DFT results

Mn3Rh4PdAgIn3 (space group I-4m2) by r²SCAN (remark: the magnetic order is undecided) => total spin moment 0.00 μB per formula unit
Co3NiAl4 (space group Im-3m) by PBEsol (remark: another spin order may be lower) => total spin moment 0.73 μB per formula unit
Ba2CoO3 (space group Immm) by PBEsol (remark: other calculations of this phase find no net moment) => total spin moment 1.50 μB per formula unit
Mg5N2S2 (space group R-3m) by r²SCAN => total spin moment 0.00 μB per formula unit
Sr3Ru2MnO9 (space group P63mc) by r²SCAN => total spin moment 0.00 μB per formula unit
TiFeO3 (space group Pm-3m) by PBEsol+U (remark: another spin order may be lower) => total spin moment 4.16 μB per formula unit
PtTiF4 (space group Pmma) by r2SCAN+U => total spin moment 0.58 μB per formula unit
AgSi29N40 (space group P1) by r²SCAN => total spin moment 0.00 μB per formula unit
K4ZnO3 (space group Cc) by r²SCAN => total spin moment 0.00 μB per formula unit
V4NiGaC2 (space group P-6m2) by r²SCAN => total spin moment 0.25 μB per formula unit
Hf2Mn6B (space group Fm-3m) by PBEsol (remark: another spin order may be lower) => total spin moment 10.5 μB per formula unit
Fe13Co2 (space group C2/m) by r²SCAN => total spin moment 37.90 μB per formula unit
Pt2CoAl (space group P4/mmm) by HSE06 (remark: other calculations of this phase find no net moment) => total spin moment 2.10 μB per formula unit
Li2Pb2CuB4O10 (space group C2/c) by r²SCAN (remark: the magnetic order is undecided) => total spin moment 0.00 μB per formula unit
Ca5Al6O14 (space group Cmc2_1) by r²SCAN => total spin moment 0.00 μB per formula unit
BaAuGe3 (space group I4mm) by PBE => total spin moment 0.00 μB per formula unit
YGaS2 (space group R-3m) by r²SCAN => total spin moment 0.00 μB per formula unit
IrBe3 (space group Pm-3n) by r²SCAN => total spin moment 0.00 μB per formula unit
Mn5SiC2 (space group I4/mcm) by PBE (remark: another spin order may be lower) => total spin moment 2.75 μB per formula unit
TiBr2 (space group P-3m1) by PBE+D3 (remark: in its own antiferromagnetic order) => total spin moment 0.00 μB per formula unit
BaVF5 (space group Pmma) by r²SCAN (remark: another spin order may be lower) => total spin moment 2.00 μB per formula unit
KBO2 (space group R-3c) by r²SCAN => total spin moment 0.00 μB per formula unit
Li4Fe4PAs3 (space group Amm2) by PBEsol (remark: another spin order may be lower) => total spin moment 0.92 μB per formula unit
BaMgSn (space group P4/nmm) by r²SCAN => total spin moment 0.00 μB per formula unit
KMg2Zn2P3 (space group R-3m) by LAK => total spin moment 0.00 μB per formula unit
BaNi2V2O8 (space group R-3) by r²SCAN => total spin moment 0.00 μB per formula unit
LaY2Ge4 (space group Immm) by r²SCAN => total spin moment 0.00 μB per formula unit
RhBO3 (space group R-3c) by r²SCAN => total spin moment 0.00 μB per formula unit
MnSnS4 (space group P2/m) by rVV10 (remark: other calculations of this phase find no net moment) => total spin moment 2.84 μB per formula unit
W2ReOs2C (space group P-6m2) by r²SCAN => total spin moment 0.00 μB per formula unit
Ge2MoN4 (space group P6_3/mmc) by r²SCAN => total spin moment 0.00 μB per formula unit
Sr2AlIrO6 (space group Fm-3m) by r²SCAN => total spin moment 0.00 μB per formula unit